First-principles data

We ran r²SCAN on Pd$_{5}$Ag$_{3}$ in Fmmm, orthorhombic and found that its cell volume V is 503.0 Å³ and its number of atoms in the cell is 32. We ran PET-OMat-S (machine-learned potential) on Tl$_{5}$Te$_{3}$ in I4/mcm, tetragonal and found that its volume of the conventional unit cell (Z = 4) is 1075 Å³.